Simulation summary

Crystal, Symmetry, Functional, Remark, Result, expt.
ordered ScMg0.75Zn0.25, "P4/mmm, #123", r²SCAN, -, crystallographic density Dx 3.00 g/cm^3; formation energy with respect to competing phases 10 meV atom⁻¹; E_coh 2.96 eV per atom; density of states at the Fermi level 0.83 per eV per atom, -
SnO2-Ga2O3-HfO2-SiO2 glass (molar ratio 68.9:11.1:11.1:8.9), -, r²SCAN+rVV10, a learned potential made the glass, dens. 6.299 g/cm^3; Young's modulus of elasticity 113.618 GPa; average cation coordination number 5.556; mean bond length ⟨d⟩ 2.018 Å; formation energy -2.066 eV per atom, -
S67Ge21Si12 glass, -, a learned potential, -, dens. 2.072 g/cm^3; atomic density (N) 31.111 atoms/nm³; average coordination 2.663, -
CaCu4O3, "Pmmm, #47", r²SCAN, -, crystallographic density Dx 6.09 g/cm^3; formation energy with respect to competing phases 93 meV atom⁻¹; E_coh 4.38 eV per atom; density of states at the Fermi level 0.12 per eV per atom, -
double perovskite Ba2MnWO6, -, r²SCAN+U, -, crystallographic density Dx 7.28 g/cm^3; formation energy with respect to competing phases -59 meV atom⁻¹, -
Y2CrO6, "Pc, #7", r²SCAN, -, crystallographic density Dx 4.63 g/cm^3; E_coh 6.21 eV per atom, -
Sb58Te42 glass, -, r²SCAN+rVV10, a learned potential made the glass, mass density ρm 6.03 g/cm^3, -
wurtzite ZnTe, P63mc, GGA-PBEsol, -, crystallographic density Dx 5.731 g/cm^3; mean nearest-neighbor separation 2.627 Å; cell parameter a 4.281 Å; unit-cell edge length c 7.045 Å; mean Zn-site bond distance (CN = 4) 2.628 Å, "a = 4.31, c = 7.09 Å (hexagonal high-temperature form, high-temperature form, above 430 C); ZnTe (F-43m): density 5.7 g/cm³ (300 K)"